Simulation summary

Crystal  Symmetry  Functional  Remark  Result
SrLa3Zn2  P4/mmm  PET-OMAD-S (machine-learned potential)  -  unit cell volume 184.6 Å³; number of atoms in the cell 6
tetragonal cesium iron sulfide (Cs₃FeS₄)  I4/mmm  HSE06  not the ground state  cell volume V 583.6 Å³; number of formula units Z 2
tetragonal Hf-Pd-Cu-Ga compound HfPdCuGa₂  I-4m2  HSE12s+SOC  -  cell volume 161.7 Å³; number of atoms in the cell 10
orthorhombic NpLiSb₂O₈  Cmmm  r2SCAN+U  -  volume of the conventional unit cell (Z = 2) 301.7 Å³
monoclinic barium copper ruthenium oxide (Ba₃Cu₂RuO₉)  C2/m  r2SCAN+U  -  unit cell volume 392.4 Å³; number of atoms in the cell 30
tetragonal Zr-Pt-Ag compound ZrPt₆Ag  P4/mmm  MS-PBEl  -  unit cell volume 125.0 Å³; number of atoms in the cell 8
hexagonal Hf-Cu-Cd compound HfCuCd  P-62m  r²SCAN  -  volume of the conventional unit cell (Z = 3) 158.2 Å³
monoclinic zirconium platinum sulfide (ZrPtS₄)  P2/m  PBE+D3(BJ)  -  unit cell volume (Z = 1) 118.3 Å³
trigonal MgTlSbBr₆  P-31c  SCAN+rVV10  -  unit cell volume 607.0 Å³; number of formula units Z 2
monoclinic Ga-Al compound GaAl₃  C2/m  BLYP  -  volume of the unit cell 146.9 Å³; number of formula units Z 2
monoclinic Ti₂AsPSe₈  C2/m  rev-vdW-DF2  -  cell volume 533.4 Å³; number of atoms in the cell 24; volume per atom 22.23 Å³
Sr3Pd4Bi2Sb2  P-3m1  r2SCAN+rVV10  -  unit cell volume 277.8 Å³; number of formula units Z 1
monoclinic Cl₂·2H₂O  P2₁/c  r2SCAN+D4  -  unit-cell volume 198.6 Å³; number of formula units Z 2
monoclinic Al₂GaBP₄  Pm  r²SCAN  -  unit-cell volume 144.4 Å³; number of atoms in the cell 8
BaGa5  P6/mmm  LDA  -  cell volume V 127.1 Å³; number of atoms in the cell 6
rhombohedral hafnium aluminum carbide (Hf₅Al₂C₃)  R-3m  PET-OMAD-S (machine-learned potential)  -  unit cell volume (hexagonal axes) 465.9 Å³; number of formula units Z 3; volume per atom 15.53 Å³
monoclinic tantalum niobium carbide (TaNbC₂)  C2/m  GGA-PBEsol  -  volume of the unit cell 263.7 Å³; number of atoms in the cell 24
trigonal Ti₂PSe₂  P-3m1  r²SCAN  -  unit cell volume (Z = 1) 100.5 Å³; volume per atom 20.11 Å³
orthorhombic Ta-Pd-Pt compound Ta₄Pd₅Pt  Cmmm  MACE-MPA-0 (machine-learned potential)  -  unit cell volume 325.6 Å³; number of formula units Z 2
orthorhombic Mn₂BaNHTe₂  Imm2  r²SCAN  -  unit-cell volume (Z = 2) 353.5 Å³; volume per atom 25.25 Å³
monoclinic lithium calcium iodide (Li₂CaI₄)  C2/m  HSE06  -  unit cell volume 524.1 Å³; number of atoms in the cell 14
InGaAlN3  P3m1  PET-MAD-S 1.6+D3(BJ) (machine-learned potential)  -  cell volume V 73.66 Å³; number of formula units Z 1; volume per atom 12.28 Å³
monoclinic lutetium aluminum tantalum oxide (LuAlTa₂O₈)  P2/m  MACE-MPA-0 (machine-learned potential)  -  cell volume V (Z = 1) 140.4 Å³
tetragonal manganese phosphide (Mn₃P)  I-4  r²SCAN  doubtful  conventional cell volume (32 atoms) 413.6 Å³
zircon-type lanthanum vanadate  -  r2SCAN+rVV10  -  volume of the conventional unit cell 361.4 Å³; number of atoms in the cell 24
V2SiP2S2  P-6m2  PET-MAD-S 1.6 (machine-learned potential)  -  volume of the conventional unit cell 115.0 Å³; number of atoms in the cell 7
α-cesium monoantimonide  -  r²SCAN  -  conventional cell volume (16 atoms) 773.3 Å³; volume per atom 48.33 Å³
B2 cobalt aluminide  -  GGA-PBEsol  -  cell volume V (Z = 1) 22.49 Å³; volume per atom 11.24 Å³
trigonal scandium zirconium chloride (ScZr₂Cl₇)  P312  r2SCAN+rVV10  -  conventional cell volume (20 atoms) 491.0 Å³
monoclinic barium strontium sulfide (BaSr₂S₃)  C2/c  HSE06  -  unit cell volume 703.4 Å³; number of atoms in the cell 24
trigonal rubidium calcium lead chloride (Rb₃CaPb₂Cl₉)  P-3m1  r2SCAN+rVV10  -  volume of the unit cell (15 atoms) 506.1 Å³; volume per atom 33.74 Å³
orthorhombic Hg₃CdS₃Te  Pmn2₁  r2SCAN+SOC  -  conventional cell volume 444.6 Å³; number of formula units Z 2; volume per atom 27.79 Å³